First-principles data

Task: estimate the DFT (r2SCAN) result for Ba4Sb5Br2 (I4/mmm).
Answer: lowest of the three principal plasma energies 0.25 eV, fraction of incident solar radiation absorbed by a flat surface 43 %, LSPR quality factor −ε′/ε″ (λ = 633 nm) 0.70, R(633 nm) 63 % and daylight transmittance at a film thickness of 10 nm 78 %

Q: What does r²SCAN with independent particles and HSE06's gap, at long wavelengths give for Sc4S6O23 (P1) (gap: HSE06, wavelength: 589, thickness: 500)?
A: The n(0) (IPA) is 1.61 and the independent-particle birefringence Δn in the long-wavelength limit is 0.040.

Task: estimate the DFT (r2SCAN) result for NaVSe2 (R-3m).
Answer: magnetic moment 0.50 μB per atom

Q: What does DFT (r2SCAN) give for BaCu2As2 (I4/mmm)?
A: The lowest of the three principal plasma energies is 3.37 eV, the fraction of incident solar radiation absorbed by a flat surface is 49 %, the LSPR quality factor −ε′/ε″ (λ = 532 nm) is 0.00, the R(532 nm) is 32 %, the daylight transmittance at a film thickness of 10 nm is 62 % and the reflectance contrast between polarisations at 532 nm is 5 points.